First-principles data

Compound & Symmetry & System & Method & Remark & Result \\
\hline
V$_2$SnSrO$_8$ & C2/c & Li substitutional on Sr, Δμ at the growth limit of lowest defect ΔH$_f$ & r2SCAN with HSE06 band edges & further charges may be stable & E$_f$(q = 0, E$_F$ = E$_{VBM}$) 2.48 eV; E$_f$(q = -1, E$_F$ = E$_{VBM}$) 3.71 eV \\
niobium trisulphide & P2$_1$/c & S vacancy, Wyckoff site 4e at 0.38, 0.16, 0.59, growth conditions giving the lowest defect formation energy & r2SCAN+rVV10 with HSE06 band edges & further charges may be stable & E$_f$(q = 0, E$_F$ = E$_{VBM}$) 0.71 eV \\
pyrochlore lanthanum hafnium oxide & Fd$\bar{3}$m & F substitutional on O, Wyckoff site 48f, x = 0.42, y = 0.12, z = 0.12, optimal growth conditions for forming this defect & r2SCAN with HSE06 band edges & - & E$_f$(q = +1, E$_F$ = E$_{VBM}$) -4.28 eV \\
cadmium tetraphosphide & P2$_1$/c & C substitutional on P, Wyckoff site 4e at 0.4, 0.6, 0.1, growth conditions giving the lowest defect formation energy & r2SCAN with HSE06 band edges & - & E$_f$(q = +1, E$_F$ = E$_{VBM}$) 2.42 eV; E$_f$(q = 0, E$_F$ = E$_{VBM}$) 2.03 eV; E$_f$(q = -1, E$_F$ = E$_{VBM}$) 2.12 eV \\
PX-phase lead titanium oxide & - & Ti interstitial, Δμ at the growth limit of lowest defect ΔH$_f$ & r2SCAN with HSE06 band edges & further charges may be stable & E$_f$(q = +3, E$_F$ = E$_{VBM}$) -3.78 eV; E$_f$(q = +1, E$_F$ = E$_{VBM}$) 1.75 eV \\
calcium dihydrogen diphosphate & C2/c & Y substitutional on Ca, Δμ at the growth limit of lowest defect ΔH$_f$ & r2SCAN with HSE06 band edges & further charges may be stable & E$_f$(q = +1, E$_F$ = E$_{VBM}$) -2.78 eV; E$_f$(q = -1, E$_F$ = E$_{VBM}$) 8.08 eV \\
Ga2TeSe2 & I41md & N on Se's site, in the growth that favours it most & r2SCAN+rVV10 with HSE06 band edges & further charges may be stable & E$_f$(q = 0, E$_F$ = E$_{VBM}$) 2.18 eV; E$_f$(q = -1, E$_F$ = E$_{VBM}$) 2.87 eV \\
CdAg$_2$SiTe$_2$Se$_2$ & C2 & Li substitutional on Cd, Δμ at the growth limit of lowest defect ΔH$_f$ & r2SCAN+rVV10 with HSE06 band edges & - & E$_f$(q = 0, E$_F$ = E$_{VBM}$) 0.71 eV; E$_f$(q = -1, E$_F$ = E$_{VBM}$) 0.78 eV \\
PdNa$_2$O$_2$ & Immm & O interstitial, Δμ at the growth limit of lowest defect ΔH$_f$ & r2SCAN with HSE06 band edges & further charges may be stable & E$_f$(q = 0, E$_F$ = E$_{VBM}$) 0.84 eV; E$_f$(q = -1, E$_F$ = E$_{VBM}$) 2.51 eV; E$_f$(q = -2, E$_F$ = E$_{VBM}$) 5.74 eV \\
KTP-type RTP & - & Ga substitutional on Ti, 4a site at x = 0.25, y = 0.76, z = 0.82, growth conditions giving the lowest defect formation energy & r2SCAN with HSE06 band edges & - & E$_f$(q = +1, E$_F$ = E$_{VBM}$) 0.54 eV; E$_f$(q = 0, E$_F$ = E$_{VBM}$) 1.45 eV; E$_f$(q = -1, E$_F$ = E$_{VBM}$) 2.75 eV \\
rocksaline MoMgN$_2$ & - & H interstitial, Δμ at the growth limit of lowest defect ΔH$_f$ & r2SCAN with HSE06 band edges & further charges may be stable & E$_f$(q = +1, E$_F$ = E$_{VBM}$) 2.64 eV; E$_f$(q = -1, E$_F$ = E$_{VBM}$) 5.17 eV \\
strontium gallate & P2$_1$ & Sr on the Ga site, 2a site at x = 0.27, y = 0.34, z = 0.2, growth conditions giving the lowest defect formation energy & r2SCAN with HSE06 band edges & further charges may be stable & E$_f$(q = 0, E$_F$ = E$_{VBM}$) 3.11 eV; E$_f$(q = -1, E$_F$ = E$_{VBM}$) 5.18 eV \\
zinc-blende InAs & F-43m & Sb on As's site, in the growth that favours it most & r2SCAN+rVV10 with HSE06 band edges & - & E$_f$(q = 0, E$_F$ = E$_{VBM}$) 0.18 eV \\
α-Si3N4 & P31c & C on Si's site, site 6c at 0.08 0.51 0, in the growth that favours it most & r2SCAN with HSE06 band edges & - & E$_f$(q = 0, E$_F$ = E$_{VBM}$) 4.24 eV; E$_f$(q = -1, E$_F$ = E$_{VBM}$) 8.63 eV; E$_f$(q = -2, E$_F$ = E$_{VBM}$) 13.55 eV \\
Cu$_2$AgSbS$_4$ & I$\bar{4}$2m & Sb vacancy, Δμ at the growth limit of lowest defect ΔH$_f$ & r2SCAN with HSE06 band edges & further charges may be stable & E$_f$(q = +1, E$_F$ = E$_{VBM}$) 1.00 eV; E$_f$(q = 0, E$_F$ = E$_{VBM}$) 1.66 eV; E$_f$(q = -1, E$_F$ = E$_{VBM}$) 2.58 eV; E$_f$(q = -3, E$_F$ = E$_{VBM}$) 4.71 eV \\
iridium(IV) sulfide & Pnma & N substitutional on S, 4c site at fractional coordinates (0.26, 0.25, 0.68), growth optimized for forming this defect & r2SCAN with HSE06 band edges & - & E$_f$(q = 0, E$_F$ = E$_{VBM}$) 3.36 eV; E$_f$(q = -1, E$_F$ = E$_{VBM}$) 3.41 eV \\